{"formula": "Nb4ZnGe", "sg": "P4/mcc", "xc": "r²SCAN", "unscreened Drude plasma frequency ħω_p [eV]": 3.51, "lowest bare plasma energy over all polarisations [eV]": 3.18, "ħω of the lowest plasmon [eV]": 18.98, "α_s (opaque sample) [%]": 41, "visible light transmittance of a 10 nm film [%]": 18, "hyperbolic bandwidth [eV]": 0.00}